DFT results

Calculations on Ti$_2$Ru$_7$ (#69) (+1% uniaxial strain parallel to [001]) with r2SCAN meta-GGA yield a distance from Ti to its farthest first-shell neighbor of 3.216 Å and an average strain perpendicular to the loading direction of -0.336 %.